compound, space group, system, method, remark, result
SrPt₂Al, R3̄m, -, r2SCAN meta-GGA, -, average QTAIM charge of Sr 1.36 e; average QTAIM charge of Pt -1.60 e; average QTAIM charge of Al 1.84 e
potassium lutetium sulfide, R3̄m, n-type carriers, HSE06 + spin-orbit coupling, -, thermoelectric power at 300 K and a carrier density of 1e+18 cm⁻³ -530 uV/K; thermoelectric power at 300 K and a carrier density of 1e+19 cm⁻³ -334 uV/K; thermoelectric power at 300 K and a carrier density of 1e+20 cm⁻³ -152 uV/K; thermoelectric power at 300 K and a carrier density of 1e+21 cm⁻³ -41 uV/K
strontium pyrotantalate, C2/m, "chlorine dopant on an oxygen site (Cl_O) (3-fold site), 1 of 21 replaced", optB86b-vdW, "doubtful: differences from other cells or methods may come from unequal k-meshes, smearings or other settings", largest local spin magnetic moment μ_spin 0.459 μ_B
Ca₅Ga₆O₁₄, Cmc2₁, n-type carriers, r2SCAN + spin-orbit coupling, -, thermoelectric power at 300 K and a carrier density of 1e+18 cm⁻³ -374 uV/K; thermoelectric power at 300 K and a carrier density of 1e+19 cm⁻³ -186 uV/K; thermoelectric power at 300 K and a carrier density of 1e+20 cm⁻³ -55 uV/K
Ag2In2Te3S, C2, -, HSE06 + spin-orbit coupling, -, intrinsic thermopower at 600 K -548 uV/K; intrinsic thermopower at 900 K -376 uV/K
Cd₄OS₃, Pmn2₁, "antisite cadmium on the sulfur sublattice (Cd_S), Wyckoff site 2a, (x, y, z) = (0, 0.15, 0.61), atomic chemical potentials minimizing the defect formation energy", r2SCAN with HSE06 band edges, further charges may be stable, formation energy in the +2 charge state with the Fermi level at the valence band maximum -1.43 eV
SrSb₂F₁₂, P1̄, free holes, HSE06 + spin-orbit coupling, "The holes are so heavy that they may hop rather than move in bands, which the calculation assumes", thermoelectric power at 300 K and a carrier density of 1e+18 cm⁻³ 782 uV/K; thermoelectric power at 300 K and a carrier density of 1e+19 cm⁻³ 583 uV/K; thermoelectric power at 300 K and a carrier density of 1e+20 cm⁻³ 386 uV/K; thermoelectric power at 300 K and a carrier density of 1e+21 cm⁻³ 192 uV/K
Sr₃Pd₈Bi, R3m, -, r2SCAN meta-GGA, -, "Pd 4d orbital occupancy per atom 9.5; palladium 4d band centre (filled states only, Fermi level at zero) -2.55 eV; Bi 6s orbital occupancy per atom 1.8; bismuth 6s band centre (filled states only, Fermi level at zero) -11.10 eV; Bi 6p orbital occupancy per atom 3.3; bismuth 6p band centre (filled states only, Fermi level at zero) -3.28 eV"
ZnGeAsP, I212121, holes, r2SCAN + spin-orbit coupling, "The undoped crystal's own electrons and holes change the coefficient by 10 μV/K or more up to 10¹⁸ per cm³ at 900 K, and the second set's often at heavier doping and lower temperature too. Those values hang on the gap, and on giving electrons and holes the same relaxation time. r2SCAN usually makes a gap too narrow. HSE06 gives these bands a gap of 1.60 eV", thermoelectric power at 900 K and a carrier density of 1e+18 cm⁻³ 639 uV/K; thermoelectric power at 900 K and a carrier density of 1e+19 cm⁻³ 453 uV/K; thermoelectric power at 900 K and a carrier density of 1e+20 cm⁻³ 265 uV/K; thermoelectric power at 900 K and a carrier density of 1e+21 cm⁻³ 113 uV/K
BaSr₃In₄N₄, I4mm, -, DFT (PBEsol), -, B_0 62 GPa
Ba₃Ag₂Al₄, C2/m, -, r2SCAN meta-GGA, -, shortest Al–Al distance 2.67 Å; d_NN(Ag–Al) 2.69 Å; d_NN(Ba–Ag) 3.48 Å; d_NN(Ba–Al) 3.51 Å
BaPbSn2O6, Amm2, -1% biaxial strain in the (001) plane, DFT (PBEsol), -, "energy difference ΔE with respect to the unstrained lattice 2.287 meV per atom; average in-plane normal stress (+ tensile, − compressive) -2.451 GPa"